Computed values

B2CS [I-42d] / r²SCAN / vibrational free energy (50 K) 119 meV/atom / vibrational free energy (100 K) 119 meV/atom / vibrational free energy (200 K) 117 meV/atom / vibrational free energy (298 K) 112 meV/atom / vibrational free energy (600 K) 71 meV/atom / vibrational free energy (1000 K) -32 meV/atom
Pb2O3 [#148] / r²SCAN+rVV10 / vibrational free energy (50 K) 47 meV/atom / vibrational free energy (100 K) 43 meV/atom / vibrational free energy (200 K) 26 meV/atom / vibrational free energy (298 K) 1 meV/atom / vibrational free energy (600 K) -117 meV/atom / vibrational free energy (1000 K) -331 meV/atom
C4H3AgN2O [P21/c] / r²SCAN+rVV10 / vibrational free energy (50 K) 178 meV/atom / vibrational free energy (100 K) 176 meV/atom / vibrational free energy (200 K) 169 meV/atom / vibrational free energy (298 K) 157 meV/atom / vibrational free energy (600 K) 98 meV/atom / vibrational free energy (1000 K) -19 meV/atom
InAsS [P21/m] / r²SCAN+rVV10 / vibrational free energy (50 K) 28 meV/atom / vibrational free energy (100 K) 23 meV/atom / vibrational free energy (298 K) -32 meV/atom / vibrational free energy (600 K) -176 meV/atom / vibrational free energy (1000 K) -426 meV/atom
SnHPO3 [#9] / r²SCAN+rVV10 / vibrational free energy (50 K) 110 meV/atom / vibrational free energy (100 K) 107 meV/atom / vibrational free energy (200 K) 97 meV/atom / vibrational free energy (298 K) 80 meV/atom / vibrational free energy (1000 K) -157 meV/atom
BeAs2 [C2/c] / r²SCAN / vibrational free energy (50 K) 54 meV/atom / vibrational free energy (100 K) 52 meV/atom / vibrational free energy (200 K) 39 meV/atom / vibrational free energy (298 K) 18 meV/atom / vibrational free energy (600 K) -84 meV/atom / vibrational free energy (1000 K) -276 meV/atom
Ca6Se5 [#12] / r²SCAN+rVV10 / vibrational free energy (50 K) 28 meV/atom / vibrational free energy (100 K) 24 meV/atom / vibrational free energy (200 K) 4 meV/atom / vibrational free energy (298 K) -27 meV/atom / vibrational free energy (600 K) -166 meV/atom / vibrational free energy (1000 K) -410 meV/atom
Sr3PtO6 [#148] / r²SCAN / vibrational free energy (50 K) 54 meV/atom / vibrational free energy (100 K) 51 meV/atom / vibrational free energy (200 K) 39 meV/atom / vibrational free energy (298 K) 19 meV/atom / vibrational free energy (600 K) -83 meV/atom / vibrational free energy (1000 K) -274 meV/atom
MnSeO4 [#63] / r²SCAN+U / vibrational free energy (50 K) 71 meV/atom / vibrational free energy (100 K) 69 meV/atom / vibrational free energy (200 K) 58 meV/atom / vibrational free energy (298 K) 41 meV/atom / vibrational free energy (600 K) -49 meV/atom / vibrational free energy (1000 K) -222 meV/atom
Sm2ThS5 [Pnma] / r²SCAN / vibrational free energy (50 K) 33 meV/atom / vibrational free energy (100 K) 29 meV/atom / vibrational free energy (200 K) 11 meV/atom / vibrational free energy (298 K) -18 meV/atom / vibrational free energy (600 K) -150 meV/atom / vibrational free energy (1000 K) -383 meV/atom
CsK2Ho(PO4)2 [#164] / r²SCAN / vibrational free energy (50 K) 72 meV/atom / vibrational free energy (100 K) 69 meV/atom / vibrational free energy (200 K) 56 meV/atom / vibrational free energy (298 K) 34 meV/atom / vibrational free energy (600 K) -67 meV/atom / vibrational free energy (1000 K) -254 meV/atom
BaIn4 [I4/mmm] / r²SCAN / vibrational free energy (50 K) 14 meV/atom / vibrational free energy (100 K) 5 meV/atom / vibrational free energy (200 K) -29 meV/atom / vibrational free energy (298 K) -74 meV/atom / vibrational free energy (600 K) -259 meV/atom / vibrational free energy (1000 K) -565 meV/atom
CrBr3 [#148] / r²SCAN+U+rVV10 / vibrational free energy (50 K) 28 meV/atom / vibrational free energy (100 K) 23 meV/atom / vibrational free energy (200 K) 0.0 meV/atom / vibrational free energy (298 K) -33 meV/atom / vibrational free energy (600 K) -178 meV/atom / vibrational free energy (1000 K) -430 meV/atom
Ba3AlS4Br [#62] / r²SCAN+rVV10 / vibrational free energy (50 K) 31 meV/atom / vibrational free energy (100 K) 26 meV/atom / vibrational free energy (200 K) 3 meV/atom / vibrational free energy (298 K) -30 meV/atom / vibrational free energy (600 K) -174 meV/atom / vibrational free energy (1000 K) -423 meV/atom
SrCa4P8 [#12] / r²SCAN / vibrational free energy (50 K) 42 meV/atom / vibrational free energy (100 K) 40 meV/atom / vibrational free energy (200 K) 27 meV/atom / vibrational free energy (298 K) 3 meV/atom / vibrational free energy (600 K) -109 meV/atom / vibrational free energy (1000 K) -316 meV/atom
LaAg3P2S8 [#15] / r²SCAN / vibrational free energy (50 K) 39 meV/atom / vibrational free energy (100 K) 34 meV/atom / vibrational free energy (200 K) 14 meV/atom / vibrational free energy (298 K) -16 meV/atom / vibrational free energy (600 K) -148 meV/atom / vibrational free energy (1000 K) -381 meV/atom
C2H14CuF8N2O4V2 [#2] / r²SCAN+U+rVV10 / vibrational free energy (50 K) 183 meV/atom / vibrational free energy (100 K) 182 meV/atom / vibrational free energy (200 K) 175 meV/atom / vibrational free energy (298 K) 163 meV/atom / vibrational free energy (600 K) 102 meV/atom / vibrational free energy (1000 K) -19 meV/atom
Gd3CuGeS7 [#173] / r²SCAN / vibrational free energy (50 K) 37 meV/atom / vibrational free energy (100 K) 33 meV/atom / vibrational free energy (200 K) 16 meV/atom / vibrational free energy (298 K) -11 meV/atom / vibrational free energy (600 K) -137 meV/atom / vibrational free energy (1000 K) -362 meV/atom
MnIn2F8 [#12] / r²SCAN+U / vibrational free energy (50 K) 48 meV/atom / vibrational free energy (100 K) 45 meV/atom / vibrational free energy (200 K) 32 meV/atom / vibrational free energy (298 K) 10 meV/atom / vibrational free energy (600 K) -99 meV/atom / vibrational free energy (1000 K) -300 meV/atom
Mg3MoN3 [#63] / r²SCAN / vibrational free energy (50 K) 68 meV/atom / vibrational free energy (100 K) 67 meV/atom / vibrational free energy (200 K) 60 meV/atom / vibrational free energy (298 K) 45 meV/atom / vibrational free energy (600 K) -35 meV/atom / vibrational free energy (1000 K) -196 meV/atom
CaAsP [#5] / r²SCAN / vibrational free energy (50 K) 35 meV/atom / vibrational free energy (100 K) 32 meV/atom / vibrational free energy (200 K) 16 meV/atom / vibrational free energy (298 K) -12 meV/atom / vibrational free energy (600 K) -137 meV/atom / vibrational free energy (1000 K) -362 meV/atom
Pt(SO4)2 [C2/m] / r²SCAN+rVV10 / vibrational free energy (50 K) 96 meV/atom / vibrational free energy (100 K) 95 meV/atom / vibrational free energy (200 K) 86 meV/atom / vibrational free energy (298 K) 72 meV/atom / vibrational free energy (1000 K) -151 meV/atom
BaNbF7 [#11] / r²SCAN / vibrational free energy (50 K) 51 meV/atom / vibrational free energy (100 K) 48 meV/atom / vibrational free energy (200 K) 34 meV/atom / vibrational free energy (298 K) 11 meV/atom / vibrational free energy (600 K) -99 meV/atom / vibrational free energy (1000 K) -301 meV/atom
CaLaCoNbO6 [#7] / r²SCAN+U / vibrational free energy (50 K) 59 meV/atom / vibrational free energy (100 K) 57 meV/atom / vibrational free energy (200 K) 47 meV/atom / vibrational free energy (298 K) 29 meV/atom / vibrational free energy (600 K) -64 meV/atom / vibrational free energy (1000 K) -245 meV/atom
Ce(SO4)2·4H2O [Fddd] / r²SCAN+rVV10 / vibrational free energy (50 K) 163 meV/atom / vibrational free energy (100 K) 162 meV/atom / vibrational free energy (200 K) 154 meV/atom / vibrational free energy (298 K) 142 meV/atom / vibrational free energy (600 K) 78 meV/atom / vibrational free energy (1000 K) -52 meV/atom
Li4(O2)9 [#14] / r²SCAN / vibrational free energy (50 K) 62 meV/atom / vibrational free energy (100 K) 57 meV/atom / vibrational free energy (200 K) 36 meV/atom / vibrational free energy (298 K) 7 meV/atom / vibrational free energy (600 K) -120 meV/atom / vibrational free energy (1000 K) -343 meV/atom
monoclinic Ag2CO3 / r²SCAN / vibrational free energy (50 K) 81 meV/atom / vibrational free energy (100 K) 77 meV/atom / vibrational free energy (200 K) 60 meV/atom / vibrational free energy (298 K) 36 meV/atom / vibrational free energy (600 K) -71 meV/atom / vibrational free energy (1000 K) -265 meV/atom
Ba3Ge2N2 [#11] / r²SCAN+rVV10 / vibrational free energy (50 K) 34 meV/atom / vibrational free energy (100 K) 29 meV/atom / vibrational free energy (200 K) 8 meV/atom / vibrational free energy (298 K) -24 meV/atom / vibrational free energy (600 K) -164 meV/atom / vibrational free energy (1000 K) -407 meV/atom
TbFe(CN)6·4H2O [#63] / r²SCAN+rVV10 / vibrational free energy (50 K) 163 meV/atom / vibrational free energy (100 K) 162 meV/atom / vibrational free energy (200 K) 153 meV/atom / vibrational free energy (298 K) 139 meV/atom / vibrational free energy (600 K) 67 meV/atom / vibrational free energy (1000 K) -74 meV/atom
beta-In(IO3)3 / r²SCAN+rVV10 / vibrational free energy (50 K) 64 meV/atom / vibrational free energy (100 K) 62 meV/atom / vibrational free energy (200 K) 49 meV/atom / vibrational free energy (298 K) 29 meV/atom / vibrational free energy (600 K) -69 meV/atom / vibrational free energy (1000 K) -255 meV/atom
LiLa2HO3 [#71] / r²SCAN / vibrational free energy (50 K) 72 meV/atom / vibrational free energy (100 K) 70 meV/atom / vibrational free energy (200 K) 60 meV/atom / vibrational free energy (298 K) 42 meV/atom / vibrational free energy (600 K) -49 meV/atom / vibrational free energy (1000 K) -223 meV/atom
MgBeTe2 [#31] / r²SCAN+rVV10 / vibrational free energy (50 K) 39 meV/atom / vibrational free energy (100 K) 34 meV/atom / vibrational free energy (200 K) 15 meV/atom / vibrational free energy (298 K) -14 meV/atom / vibrational free energy (600 K) -144 meV/atom / vibrational free energy (1000 K) -374 meV/atom